DFT results

When Ca$_{6}$SnSe$_{2}$S$_{6}$ in Fm$\bar{3}$m is calculated with HISS+SOC, the volume of the conventional unit cell (Z = 4) is 1510 Å³.

When Hf$_{5}$FeZn$_{4}$ in P4/mmm is calculated with PBEsol, the volume of the conventional unit cell is 168.0 Å³, the number of formula units Z is 1 and the volume per atom is 16.80 Å³.

We ran r2SCAN+rVV10 on SrAg2ThBr8 in No. 2 and found that its volume of the conventional unit cell (12 atoms) is 391.6 Å³.

We ran PBE on TiMoCo$_{4}$ in F$\bar{4}$3m and found that its volume of the conventional unit cell is 289.8 Å³, its number of atoms in the cell is 24 and its volume per atom is 12.07 Å³.

When cesium astatide (CsAt) in Pm$\bar{3}$m is calculated with r2SCANh, the volume of the conventional unit cell (Z = 1) is 104.7 Å³.

When Ba$_{6}$Ru$_{3}$O$_{12}$Cl$_{2}$ in P$\bar{3}$m1 is calculated with r2SCAN, the volume of the conventional unit cell (23 atoms) is 443.0 Å³.

When ordered In$_{0.125}$Ga$_{0.125}$Al$_{0.75}$ in Immm is calculated with PET-OMat-S (machine-learned potential), the volume of the conventional unit cell is 291.0 Å³, the number of atoms in the cell is 16 and the volume per atom is 18.19 Å³.

When LiAg2CeF6 in No. 225 is calculated with HSE06, the volume of the conventional unit cell (Z = 4) is 611.6 Å³.

We ran r2SCAN on K8Au2OSe in Cmmm and found that its volume of the conventional unit cell is 995.5 Å³ and its number of atoms in the cell is 24.

We ran r2SCAN on BaMgGe in P2$_{1}$3 and found that its volume of the conventional unit cell (Z = 4) is 383.8 Å³.

When cubic zinc sulphide is calculated with r2SCAN, the volume of the conventional unit cell (8 atoms) is 156.5 Å³.

We ran CHGNet 0.3.0 (machine-learned potential) on Ti3CrCN3 in Cm and found that its volume of the conventional unit cell is 151.0 Å³ and its number of atoms in the cell is 16.

When Zn$_{4}$Be$_{3}$Se$_{7}$ in R3 is calculated with r2SCAN+rVV10, the volume of the conventional unit cell (hexagonal axes) is 840.4 Å³ and the number of atoms in the cell is 42.

We ran PBE on CoNiSi4 in P4/mmm and found that its volume of the conventional unit cell (6 atoms) is 78.45 Å³.

When ordered Hg$_{0.6}$Zn$_{0.4}$S in R3m is calculated with PET-MAD-S 1.6 (machine-learned potential), the volume of the conventional unit cell (hexagonal axes, 30 atoms) is 700.3 Å³.

We ran PBE+D3(BJ) on arsenic monoselenide (AsSe) in P$\bar{3}$m1 and found that its volume of the conventional unit cell is 263.5 Å³, its number of atoms in the cell is 12 and its volume per atom is 21.95 Å³.

We ran HSE06+D3 on InNHF in Pca2$_{1}$ and found that its volume of the conventional unit cell is 177.8 Å³, its number of atoms in the cell is 16 and its volume per atom is 11.11 Å³.

When Sr5Sb3 in P63/mcm is calculated with r2SCAN, the volume of the conventional unit cell is 590.2 Å³, the number of atoms in the cell is 16 and the volume per atom is 36.89 Å³.

When GdAg$_{3}$Br$_{6}$ in C2 is calculated with r2SCAN+rVV10, the volume of the conventional unit cell is 558.8 Å³ and the number of atoms in the cell is 20.

We ran r2SCAN on lithium molybdate (Li$_{2}$MoO$_{4}$) in Pnma and found that its volume of the conventional unit cell is 371.6 Å³ and its number of atoms in the cell is 28.

When MgPd$_{2}$Ag$_{3}$ in P6/mmm is calculated with PET-OMat-S (machine-learned potential), the volume of the conventional unit cell is 114.7 Å³, the number of atoms in the cell is 6 and the volume per atom is 19.11 Å³.

We ran CHGNet 0.3.0 (machine-learned potential) on SrFe2ZrO6 in R32 and found that its volume of the conventional unit cell (hexagonal axes, 30 atoms) is 355.4 Å³ and its volume per atom is 11.85 Å³.

We ran r2SCANh on Zr$_{2}$N$_{2}$O in C2/m and found that its volume of the conventional unit cell (Z = 4) is 293.1 Å³.

When Cs$_{2}$HfZrBr$_{6}$ in P$\bar{3}$m1 is calculated with PET-OMat-S (machine-learned potential), the volume of the conventional unit cell (10 atoms) is 349.8 Å³ and the volume per atom is 34.98 Å³.